PET-OMat-S (machine-learned potential) run on CaNi4In2Sn [R-3m] finished: unit cell volume (hexagonal axes) = 421.5 Å³, number of formula units Z = 3, volume per atom = 17.56 Å³
GGA-PBEsol run on NiAu6In2 [C2/m] finished: unit cell volume (Z = 2) = 308.4 Å³